First-principles data

N12 run on CrB-type YGe finished: conventional cell volume = 173.1 Å³, number of atoms in the cell = 8, volume per atom = 21.64 Å³
r2SCAN meta-GGA run on tetragonal SnZnCu₂Se₄ in I4̄2m, No. 121 finished: unit cell volume = 370.1 Å³, number of atoms in the cell = 16